Computed values

formula & space group & functional & remark & result \\
\hline
ZrNiGe2 & P4/nmm, no. 129 & r²SCAN & - & volume of the conventional unit cell 129.3 Å³; number of formula units Z 2 \\
FeNi15Zn4 & P4/mmm, no. 123 & r²SCAN & - & cell volume V 219.4 Å³; number of atoms in the cell 20; volume per atom 10.97 Å³ \\
CaRuIrSi2 & I-4m2, no. 119 & MACE-MPA-0 (machine-learned potential) & - & unit-cell volume 170.7 Å³; number of formula units Z 2 \\
LaAl & Cmcm, no. 63 & r²SCAN & - & unit cell volume 425.8 Å³; number of atoms in the cell 16; volume per atom 26.61 Å³ \\
Au3Ag4 & Immm, no. 71 & EAM (force field) & - & conventional cell volume 234.8 Å³; number of formula units Z 2 \\
CoAgAl2 & P4/mmm, no. 123 & GGA-PBEsol & - & unit cell volume 54.46 Å³; number of atoms in the cell 4; volume per atom 13.61 Å³ \\
SnS2 (tin(IV) sulfide) & I-42d, no. 122 & DFT-LDA & - & cell volume (12 atoms) 301.6 Å³ \\
MnFePtPd & Pmmm, no. 47 & GGA-PBE & not the ground state & volume of the unit cell (Z = 1) 57.86 Å³ \\
SrCa3Cu4 & P3m1 & r²SCAN+rVV10 & - & volume of the unit cell 217.1 Å³; number of formula units Z 1 \\
Li2PbTeO6 & R3 & GGA-PBE & - & cell volume (hexagonal axes) 342.6 Å³; number of atoms in the cell 30; volume per atom 11.42 Å³ \\
YRu2AsSi & I4mm, no. 107 & MS2 & - & unit cell volume (Z = 2) 167.4 Å³ \\
B20 MnSi & P213 & GGA-PBE & - & unit cell volume 92.22 Å³; number of atoms in the cell 8; volume per atom 11.53 Å³ \\
SrRu2Zn2B & P4/mmm, no. 123 & r²SCAN & - & volume of the unit cell 100.1 Å³; number of formula units Z 1 \\
Ta2Co & I4/mcm, no. 140 & EAM (force field) & - & volume of the conventional unit cell (Z = 4) 188.8 Å³ \\
Mo5Ru & P4/mmm, no. 123 & SevenNet-0 (machine-learned potential) & - & unit cell volume 93.78 Å³; number of atoms in the cell 6; volume per atom 15.63 Å³ \\
BeHgCdSe3 & Imm2 & HSE & - & cell volume (Z = 2) 295.7 Å³ \\